| formula | symmetry | system | functional | remark | net magnetic moment μ [μ_B/atom] |
|---|---|---|---|---|---|
| orthorhombic MgHg₂Se₂S | No. 36 | - | DFT-HSE06 | - | 0.00 |
| Na2NiO2 | R-3m | - | vdW-DF-cx | - | 0.28 |
| orthorhombic intermetallic Ti₂Cu₃Ga | No. 65 | - | DFT-r2SCAN | - | 0.42 |
| cubic niobium rhodium antimonide (NbRhSb) | No. 216 | (110) surface, film 8.7 angstroms in thickness | DFT-HSE06 | - | 0.00 |
| YAs3S6 | R-3 | - | r2SCAN+rVV10 | - | 0.00 |
| orthorhombic cesium silver plutonium sulfide (CsAgPu₂S₄) | No. 63 | - | r2SCAN+rVV10 | - | 1.25 |
| Cu2HgSnTe4 | I-42m | - | r2SCAN+rVV10 | - | 0.00 |
| Ag4AuF5 | Immm | - | DFT-r2SCAN | - | 0.00 |
| monoclinic zinc aluminum tin oxide (ZnAl₂SnO₅) | No. 12 | - | r2SCAN+rVV10 | - | 0.00 |
| cubic intermetallic CoSn | No. 221 | constrained to the CoAl lattice | DFT-PBEsol | doubtful | 0.00 |
| tetragonal intermetallic Ru₄FeAl₃ | No. 123 | ε = -2.25% along [001], all other strain components zero | DFT-r2SCAN | - | 0.00 |
| Cu3Au-type Mg₃In | - | - | DFT-r2SCAN | - | 0.00 |
| cubic cesium manganese oxide (CsMnO₂) | No. 227 | - | DFT-HSE06 | - | 1.00 |
| CaVO3F | P21/m | - | DFT-r2SCAN | - | 0.00 |
| rhombohedral intermetallic FeIr₂Pd | No. 160 | (112̄0) surface, film 5.4 angstroms in thickness | DFT-r2SCAN | - | 0.87 |
| rhombohedral PbMn(SeO₄)₂ | No. 155 | - | r2SCAN+U | - | 0.42 |
| monoclinic potassium sodium americium oxide (K₃NaAm₂O₆) | No. 15 | - | DFT-r2SCAN | - | 0.83 |
| La2PtBiSb | P-6m2 | - | r2SCAN+D4 | - | 0.00 |
| Co3PdC | Pm-3m | - | DFT (LDA) | - | 0.61 |
| AlZr2Se6 | Pm | - | r2SCAN+rVV10 | - | 0.00 |
| monoclinic rubidium silver osmium bromide (RbAgOsBr₆) | No. 5 | - | r2SCAN+rVV10 | - | 0.00 |
| orthorhombic potassium arsenide (K₄As₃) | No. 63 | - | r2SCAN+rVV10 | - | 0.00 |
| tetragonal YZnAsO | No. 129 | - | DFT-r2SCAN | - | 0.00 |
| trigonal rubidium sodium manganese hydride (Rb₂NaMnH₆) | No. 164 | - | PBEsol+SOC | - | 0.20 |